With r2SCAN with independent particles and HSE06's gap, where absorption reaches 1 per μm, we obtain for Gd$_3$Ga$_5$O$_{12}$ garnet (r2SCAN-optimized structure) a theoretical optical energy gap of 5.20 eV. Measurements on it find a band gap of 5.7 eV (garnet, 298 K).